At the PBE+U level, sulvanite Cu3VS4 (P-43m, No. 215) shows a unit-cell volume of 161.4 Å³ and a number of atoms in the cell of 8.
According to r2SCAN+rVV10, HgXe7I8F56 (C2/m) has a unit-cell volume (Z = 2) of 2336 Å³ and a volume per atom of 16.22 Å³.
According to EAM (force field), rhombohedral Ti3CuAg2Al9 (R3, No. 146) has a unit-cell volume (hexagonal axes, 45 atoms) of 867.4 Å³.
At the GGA-PBE level, tetragonal Sr2TiRuO6 (I4/m, No. 87) shows a unit-cell volume of 246.0 Å³, a number of atoms in the cell of 20 and a volume per atom of 12.30 Å³.
According to MACE-MPA-0+D3(BJ) (machine-learned potential), orthorhombic Mg2SnS3 (Immm, No. 71) has a unit-cell volume (12 atoms) of 236.7 Å³ and a volume per atom of 19.72 Å³.
At the r²SCAN level, tetragonal Sc2ZrNbN4 (P4/mmm, No. 123) shows a unit-cell volume (8 atoms) of 90.24 Å³.
According to r²SCAN, C14 Laves phase Mo2Ni3Si has a unit-cell volume of 144.4 Å³, a number of atoms in the cell of 12 and a volume per atom of 12.03 Å³.
At the GGA-PBEsol level, AgAl4 (I4/mmm) shows a unit-cell volume (Z = 2) of 162.1 Å³.
At the r²SCAN level, orthorhombic Zn2MnO4 (Pbam, No. 55) shows a unit-cell volume (Z = 2) of 136.1 Å³.
At the r2SCAN+rVV10 level, monoclinic RbSn4S8 (C2/m, No. 12) shows a unit-cell volume of 773.8 Å³ and a number of atoms in the cell of 26.
According to rev-vdW-DF2, Li2InGaSe4 (I-4) has a unit-cell volume of 399.6 Å³ and a number of formula units Z of 2.
At the r²SCAN level, Al2S2Se (I41md) shows a unit-cell volume (20 atoms) of 489.3 Å³.
At the r²SCAN level, cubic europium sulfide (Pm-3m, No. 221) shows a unit-cell volume (2 atoms) of 45.92 Å³.
According to r²SCAN, monoclinic Hf3TiN2 (Pm, No. 6) has a unit-cell volume (6 atoms) of 87.48 Å³.
At the GGA-PBE level, K2ReI6 (Fm-3m) shows a unit-cell volume (36 atoms) of 1514 Å³ and a volume per atom of 42.05 Å³.
At the r²SCAN level, HfNb3Si2Ge2 (Pm) shows a unit-cell volume (Z = 1) of 131.2 Å³ and a volume per atom of 16.40 Å³.